First-principles data

## Li₂SiS₃ (Imm2), temperature: 300, grain: 20
Boltzmann equation in r²SCAN results
lattice thermal conductivity (κxx + κyy + κzz)/3 at 300 K (r2SCAN, BTE): 13.17 W/(m K)
minimum principal component of κph(300 K) from the BTE at the r²SCAN level: 7.51 W/(m K)
ratio of maximum to minimum directional lattice thermal conductivity at 300 K from the Boltzmann transport equation with the r2SCAN functional: 3.03
⟨Γ/ω⟩ (phonon BTE, r2SCAN, 300 K): 1.29 %
off-diagonal fraction κOD/κL at 300 K (BTE, r2SCAN): 1.42 %
average lattice thermal conductivity at 300 K for a grain size of 20 nm (r2SCAN): 4.4 W/(m K)

## rucklidgeite (Bi₂PbTe₄), temperature: 300
Boltzmann equation in r²SCAN+rVV10 results
lattice thermal conductivity (κxx + κyy + κzz)/3 at 300 K (r2SCAN, BTE): 1.27 W/(m K)
minimum principal component of κph(300 K) from the BTE at the r²SCAN level: 0.73 W/(m K)
ratio of maximum to minimum directional lattice thermal conductivity at 300 K from the Boltzmann transport equation with the r2SCAN functional: 2.11
⟨Γ/ω⟩ (phonon BTE, r2SCAN, 300 K): 2.52 %
off-diagonal fraction κOD/κL at 300 K (BTE, r2SCAN): 11.58 %

## Ta₇NdO₁₉ (P1), temperature: 300
Boltzmann equation in r²SCAN results
lattice thermal conductivity (κxx + κyy + κzz)/3 at 300 K (r2SCAN, BTE): 3.34 W/(m K)
minimum over directions of the r2SCAN lattice thermal conductivity (LTC) at 300 K: 1.65 W/(m K)
r2SCAN anisotropy ratio (max/min) of the lattice thermal conductivity κL at 300 K: 3.7
mean relative phonon linewidth at 300 K (r2SCAN): 4.4 %
off-diagonal fraction κOD/κL at 300 K (BTE, r2SCAN): 24.22 %